We ran DFT (PBEsol) on CsNaHgTe2 (I-4m2) and found that its cell volume V (10 atoms) is 346.6 Å³.

We ran DFT (PBEsol) on CuGaTe2 (P3m1) and found that its cell volume V is 107.8 Å³ and its number of formula units Z is 1.

We ran MACE-MPA-0 (machine-learned potential) on Ba2Al2O5 (P4/mmm) and found that its cell volume V is 123.8 Å³ and its number of atoms in the cell is 9.

When Sn7Ge4Si (P3m1) is calculated with r²SCAN+SOC, the cell volume V (12 atoms) is 356.1 Å³ and the volume per atom is 29.68 Å³.

When TaCaSiO5 (C2/c) is calculated with r2SCAN meta-GGA, the cell volume V (Z = 4) is 394.9 Å³.

We ran r2SCAN meta-GGA on CdCN2 (cadmium carbodiimide) (R-3m) and found that its cell volume V (hexagonal axes) is 158.6 Å³, its number of formula units Z is 3 and its volume per atom is 13.21 Å³.

When Ba2MoN3 (Cmce) is calculated with r2SCAN meta-GGA, the cell volume V (Z = 8) is 944.6 Å³ and the volume per atom is 19.68 Å³.

We ran r²SCAN+rVV10 on TeSe2 (C2/m) and found that its cell volume V is 168.0 Å³ and its number of atoms in the cell is 6.

When RhYH3 (Cmcm) is calculated with DFT (PBEsol), the cell volume V (Z = 4) is 195.0 Å³.

When Ti2PbSrO6 (I4mm) is calculated with PBE+U, the cell volume V is 253.5 Å³ and the number of formula units Z is 2.

We ran r2SCAN meta-GGA on PbRaTeO6 (P312) and found that its cell volume V is 155.7 Å³ and its number of atoms in the cell is 9.

When C6H15NO2 (P-1) is calculated with r²SCAN+rVV10, the cell volume V (Z = 2) is 384.5 Å³.

When Be2Ru2Si (I4/mmm) is calculated with r2SCAN meta-GGA, the cell volume V (Z = 2) is 112.7 Å³.

We ran r²SCAN+rVV10 on W2O3I4 (C2/m) and found that its cell volume V (36 atoms) is 923.8 Å³.

When SnGaKSe4 (I222) is calculated with revPBE+D3, the cell volume V (14 atoms) is 413.0 Å³.

When Nb (columbium) is calculated with r2SCAN meta-GGA, the cell volume V (2 atoms) is 35.99 Å³.